Simulation summary

Q: What does DFT-r2SCAN give for Mg6O8Ti in Fm-3m?
A: The temperature coefficient of the band gap at 300 K is -0.56 meV/K, the zero-point motion correction to the bandgap is -848 meV, the Eg(300 K) − Eg(static lattice) is -908 meV, the change in band gap from 0 to 300 K is -60 meV and the average ion-clamped dielectric constant is 3.30.